[HSE06] SnNaBrCl2 [P21/m]: calculated band gap = 3.32 eV
[r2SCAN] AgPd2Rh [R-3m]: unscreened plasma energy of free electrons = 6.28 eV, least unscreened plasma energy over polarisations = 5.59 eV, lowest plasmon = 22.64 eV, plasmonic quality −ε1/ε2 at 633 nm = 0.67, sunlight absorbed by an opaque piece = 27 %, daylight through a 10 nm film = 22 %
[HSE06] AlGa2Te3 [C2/m]: electronic permittivity = 7.75, refractive index = 2.78, birefringence = 0.382, reflectance below the gap = 0.222, electronic polarisability = 30.6 Å³ per formula unit
[r2SCAN] Cu2ThP2 [P-3m1], evaluated at temperature T = 300 K: frequency below which heat is carried (50%) = 69 cm-1, frequency below which heat is carried (90%) = 107 cm-1
[r²SCAN with spin–orbit coupling] SrAs [P-62m], electrons (remark: The undoped crystal's own electrons and holes change the coefficient by 10 μV/K or more up to 10¹⁹ per cm³ at 600 K and up to 10¹⁹ at 900 K, and the second set's often at heavier doping and lower temperature too. Those values hang on the gap, and on giving electrons and holes the same relaxation time. r2SCAN usually makes a gap too narrow. HSE06 gives these bands a gap of 0.55 eV): Seebeck coefficient at 600 K (doping 1e+18 per cm³) = -238 μV/K, Seebeck coefficient at 600 K (doping 1e+19 per cm³) = -296 μV/K, Seebeck coefficient at 600 K (doping 1e+20 per cm³) = -154 μV/K, Seebeck coefficient at 600 K (doping 1e+21 per cm³) = -68 μV/K
[r²SCAN+U] Li4CrAsO6 [C2]: mean electron mass = 1.20 m_e
[r2SCAN] CoGeS(100) [P21/c], terminated by S over Co: surface energy = 1.13 J/m2
[r2SCAN] CuLa2BaS5 [I4/mcm]: nearest neighbours (Cu–S) = 2.26 Å, nearest neighbours (La–S) = 2.84 Å, nearest neighbours (Ba–S) = 3.40 Å
[r²SCAN+rVV10] film of LaBO3(011) on BeSiN2(100): work of separation = 2.26 J/m², shortest distance across = 1.69 Å, interface dipole = -3.33 eV
[r²SCAN+rVV10] Bi4Mg2YBa2 [C2/m]: mean Bader charge (Ba) = 1.28 e, mean Bader charge (Y) = 1.68 e, mean Bader charge (Mg) = 1.49 e, mean Bader charge (Bi) = -1.81 e
[PBEsol] cotunnite-type CaF2, Ca-site Gd (GdCa), 1 of 8 replaced: substitution energy = 1.98 eV
[r2SCAN] Ga3Zr5Sc [P63/mcm]: electrons per atom (filled shells, Sc 3d) = 1.8, band centre from the Fermi level (filled shells, Sc 3d) = -1.29 eV, electrons per atom (filled shells, Zr 4d) = 3.1, band centre from the Fermi level (filled shells, Zr 4d) = -1.44 eV, electrons per atom (filled shells, Ga 4s) = 1.2, band centre from the Fermi level (filled shells, Ga 4s) = -6.55 eV
[the study of adsorption in HSE06 (starting from r²SCAN's structures)] pyroxene CoSrGe2O6(010): adsorption energy of CO by HSE06 = 0.09 eV, adsorption energy of H2O by HSE06 = -0.62 eV, adsorption energy of CO less that of H2O by HSE06 = 0.71 eV
[r2SCAN] Cu3PtNi3 [P63/m]: mean Bader charge (Ni) = 0.15 e, mean Bader charge (Pt) = -0.69 e, mean Bader charge (Cu) = 0.08 e
[r2SCAN] Cu2RuZr3 [P-3m1]: quadrupole coupling size (Cu) = 0.523 MHz, highest NQR line (Cu) = 0.262 MHz
[HSEsol] spinel CdCr2S4 [Fd-3m]: static permittivity = 10.1; vs experiment: static permittivity = 9.79 (spinel, 300 K)